Simulation summary

InS3Sb (No. 62), S antisite on the Sb site, in the growth regime where the defect forms most readily | r2SCAN+rVV10 with HSE06 band edges | ΔEf(q = +1) with the Fermi energy at the VBM 0.39 eV | ΔEf(q = 0) with the Fermi energy at the VBM 1.30 eV | ΔEf(q = -1) with the Fermi energy at the VBM 2.23 eV
CaF4Hg (No. 123) | PBEsol | softest optical mode frequency at q = 0 (negative if unstable) 111.7 cm^-1 | average high-frequency dielectric constant 2.925 | optical absorption threshold at 10 per micron 3.957 eV | R(589 nm) 7.732 % | n at 589 nm 1.770 | k at 589 nm 0.000
RuIrO4 (Cmmm), neutral O interstitial, 24-atom cell | HSE06 | density of states within about 0.4 eV of the Fermi energy 0.290 states/eV per atom
Ni4Pd2Pt (No. 160), Cu-on-Ni substitution (next to 6 Ni, 3 Pd and 3 Pt), 6.25% Cu doping | r²SCAN | density of states within about 0.4 eV of the Fermi energy 0.863 states/eV per atom | DOS spin polarization near EF -64.01 % | net spin magnetization integrated over the cell 15.25 μB | maximum atom-resolved spin moment 1.009 μB
AcNaSe2Sr2Te2 (No. 10) | MS-B86bl | electron effective mass 0.46 m_0
beta-Ga2O3 (C2/m), Ge on Ga's site next to Zn on Ga's site | r²SCAN | Eb (energy released on pairing) for (Ge_Ga-Zn_Ga)²⁺ formed from Ge_Ga⁺ + Zn_Ga⁺ -0.10 eV | Eb (energy released on pairing) for (Ge_Ga-Zn_Ga)⁺ formed from Ge_Ga⁺ + Zn_Ga⁰ 0.21 eV | Eb (energy released on pairing) for (Ge_Ga-Zn_Ga)⁰ formed from Ge_Ga⁺ + Zn_Ga⁻ 0.53 eV
δ-potassium hexafluoroaluminate | DD-RSH-CAM | calculated bandgap difference (lowest direct − fundamental, DD-RSH-CAM) 0.00 eV
Cd2Hg4S3Se3 (P3m1), +2.4% biaxial strain in the (0001) plane | PBEsol | mean atomic volume 27.6 Å³/atom